According to MACE-MPA-0 (machine-learned potential), AlGa2N5Sc2 (R3m) has a compression modulus of 215 GPa.

According to r2SCAN+U, scheelite holmium chromate has a compression modulus of 165 GPa.

At the r2SCAN+rVV10 level, Ag2BeSe4Sn (I-4) shows a compression modulus of 59 GPa.

At the r2SCAN+rVV10 level, ZnSb2 (P43212) shows a compression modulus of 47 GPa.

At the r²SCAN level, Ge2S5Tl2 (C2/c) shows a compression modulus of 17 GPa.

At the r2SCAN+rVV10 level, LaSnTe3 (C2/m) shows a compression modulus of 34 GPa.

At the r²SCAN level, SrCa2Ag2Sn2 (R-3m) shows a compression modulus of 40 GPa.

At the GGA-PBEsol level, Al2TaZn (I-4m2) shows a compression modulus of 136 GPa.

At the EAM (force field) level, Fe4PdTi (F-43m) shows a compression modulus of 192 GPa.

According to r²SCAN, BNU (Cmcm) has a compression modulus of 191 GPa.

According to r2SCAN+rVV10, La6Sb2Zn (P-62m) has a compression modulus of 47 GPa.

According to r²SCAN, IrMg3Ru2Sn3 (P-62m) has a compression modulus of 123 GPa.

According to r²SCAN, BaLaZn4 (P6/mmm) has a compression modulus of 40 GPa.

According to r2SCAN+U, Ni9O10 (P-1) has a compression modulus of 189 GPa.

According to PET-OMAD-S (machine-learned potential), AuLaPdPt (Pmmm) has a compression modulus of 123 GPa.

According to r²SCAN, Si2ZnZr2 (C2/m) has a compression modulus of 139 GPa.

At the GGA-PBEsol level, Ga5P4Sb (I-4) shows a compression modulus of 76 GPa.

At the r²SCAN level, Ba2In2Al (C2/m) shows a compression modulus of 29 GPa.

According to r²SCAN, Au3KTl4 (P4/mmm) has a compression modulus of 39 GPa.

According to r²SCAN, La2ZrO5 (Pnma) has a compression modulus of 144 GPa.

At the r²SCAN level, CoSbSc (P-62m) shows a compression modulus of 105 GPa.

According to r²SCAN, Y6NiSi2S14 (P3) has a compression modulus of 72 GPa.

At the MACE-MPA-0 (machine-learned potential) level, ordered Si0.5Sn0.25Ge0.25 (P-4m2) (2 + 2 superlattice) shows a compression modulus of 69 GPa.

At the r²SCAN level, Al4Ga2NaNi (P4/mmm) shows a compression modulus of 77 GPa.